Calculated properties

Tl2PtCl6 [Fm-3m], electrons by r2SCAN + SOC => thermoelectric power at 600 K and a carrier density of 1e+18 cm⁻³ -627 μV K⁻¹, thermoelectric power at 600 K and a carrier density of 1e+19 cm⁻³ -429 μV K⁻¹, thermoelectric power at 600 K and a carrier density of 1e+20 cm⁻³ -237 μV K⁻¹, thermoelectric power at 600 K and a carrier density of 1e+21 cm⁻³ -79 μV K⁻¹